Crystal, Space group, Case, Method, Remark, Result
Tl₃Li₂KI₆, "C2/m, No. 12", -, r²SCAN+rVV10, -, abs(C_Q) for Li 0.055 MHz; highest ν_NQR(Li) 0.028 MHz
Rb3AgCr2O8, P-3m1, -, r²SCAN, -, convex hull distance ΔE_hull 0.0 meV/atom; cohesive energy of the solid 4.40 eV per atom; ρ_calc 4.16 g/cm3
GeO, Pca21, O vacancy, r²SCAN+rVV10 with HSE06 band edges, further charges may be stable, 0–0 transition energy for hole capture starting from charge state -2 1.64 eV; reorganisation energy λ for hole capture by a centre of charge -2 0.52 eV; mean energy of the phonons coupled to hole capture by a centre of charge -2 32 meV; classical hole capture barrier (q = -2) 0.60 eV; PL peak position for radiative hole capture by the -2 charge state 1.12 eV; FWHM at 300 K of the luminescence from hole capture by a centre of charge -2 0.41 eV
sodium zirconium chloride (Na₂ZrCl₆), "R3̄, No. 148", -, r²SCAN+D3(BJ), -, m_h* (harmonic average over directions) 1.281 m0